Q: What does PBE+U give for GdIr4Ge12 (No. 204)?
A: The volume of the conventional unit cell (34 atoms) is 655.5 Å³ and the volume per atom is 19.28 Å³.

Q: What does r2SCAN+rVV10 give for Sc4CI5 (No. 12)?
A: The unit cell volume is 551.6 Å³, the number of formula units Z is 2 and the volume per atom is 27.58 Å³.

Q: What does rev-vdW-DF2 give for Th2SBr2 (No. 166)?
A: The unit cell volume (hexagonal axes, Z = 3) is 424.9 Å³ and the volume per atom is 28.33 Å³.

Task: estimate the MACE-MPA-0+D3(BJ) (machine-learned potential) result for delafossite CuRhO2.
Answer: conventional cell volume (hexagonal axes) 142.7 Å³ and number of atoms in the cell 12